First-principles data

| Compound | Symmetry | Functional | Result |
|---|---|---|---|
| FeTi4Ge2TaO16 | C2/m | r²SCAN+U | unit cell volume (Z = 2) 496.3 Å³; volume per atom 10.34 Å³ |
| barium gold niobium sulfide BaAu2NbS4 | I4/mmm | r2SCAN | unit cell volume (Z = 4) 894.4 Å³ |
| Li6SiS4I2 | P1 | r2SCAN | unit cell volume 289.9 Å³; number of formula units Z 1; volume per atom 22.30 Å³ |
| C24H18N6 | P-1 | r²SCAN+rVV10 | unit cell volume 459.2 Å³; number of formula units Z 1; volume per atom 9.567 Å³ |
| chromium aluminum hafnium nitride CrAlHfN3 | I4mm | BLYP | unit cell volume 124.3 Å³; number of formula units Z 2 |
| CsZn2BO3Cl2 | R32 | MS1 | unit cell volume (hexagonal axes) 635.6 Å³; number of formula units Z 3 |
| cubic Laves phase LuAl2 | - | SevenNet-l3i5 (machine-learned potential) | unit cell volume 466.3 Å³; number of atoms in the cell 24 |
| YNiP | P63/mmc | r2SCAN | unit cell volume 100.9 Å³; number of formula units Z 2 |
| alpha-GeSe | - | r2SCAN | unit cell volume (Z = 4) 198.4 Å³ |
| Mg4RhPtAgCd | P4/mmm | r2SCAN | unit cell volume (8 atoms) 134.6 Å³; volume per atom 16.82 Å³ |
| vacancy-ordered double perovskite Cs2TeCl6 | Fm-3m | r²SCAN+SOC | unit cell volume (36 atoms) 1182 Å³ |
| gadolinium yttrium antimonide GdYSb2 | R-3m | PET-OMat-S (machine-learned potential) | unit cell volume (hexagonal axes, 12 atoms) 364.7 Å³ |
| Rb-Ni-Bi compound Rb2NiBi2 | Cmcm | PBE | unit cell volume (20 atoms) 743.4 Å³ |
| potassium copper tantalum oxide K2CuTaO4 | P4/mmm | r2SCAN | unit cell volume (Z = 1) 120.8 Å³ |
| BAlAs2 | P3m1 | SevenNet-0 (machine-learned potential) | unit cell volume (Z = 3) 218.2 Å³ |
| tantalum tungsten molybdenum phosphide TaWMoP3 | Amm2 | PBEsol | unit cell volume (Z = 2) 175.6 Å³; volume per atom 14.64 Å³ |